DFT results

tetragonal Zr2WNi (space group P4/mmm) was studied in r2SCAN, where its energy of formation equals -0.1 eV/atom.
Within r2SCAN, tetragonal LiInO2 (space group I41/amd) is found to have an energy of formation of -1.9 eV/atom.
Within HSE06, orthorhombic BaSrCdCl6 (space group Imm2) is found to have an energy of formation of -2.1 eV/atom.
A disordered solid solution of (GaxAl1−x)2Se3 (x = 0.875) (space group Cc) was studied in r2SCAN, where its energy of formation equals -0.7 eV/atom.